Calculated properties

cubic Ce2Pa2O7 (#227) / r²SCAN / Ce spin moment magnitude (with SOC) 0.91 μB / Pa spin moment magnitude (with SOC) 0.16 μB
orthorhombic MnIn2IO8 (#65) / r²SCAN / Mn spin moment magnitude (with SOC) 3.21 μB
cubic ZrFe4Pt (#216) / r²SCAN / Zr spin moment magnitude (with SOC) 0.47 μB / Fe spin moment magnitude (with SOC) 2.69 μB / Pt spin moment magnitude (with SOC) 0.36 μB / total spin magnetic moment with spin-orbit coupling 9.94 μB per formula unit
orthorhombic SrMnO2I (#63) / r2SCAN+U / Mn spin moment magnitude (with SOC) 3.24 μB
K2NpBr2Cl4 (I4/mmm) / r2SCAN+U / Np spin moment magnitude (with SOC) 2.73 μB
orthorhombic NaCoPaO4 (#74) / r2SCAN+U / Co spin moment magnitude (with SOC) 2.63 μB
orthorhombic Pb2NpO5 (#71) / r2SCAN+U / Np spin moment magnitude (with SOC) 0.99 μB
monoclinic Pt2O2F3 (#15) / r²SCAN / Pt spin moment magnitude (with SOC) 0.23 μB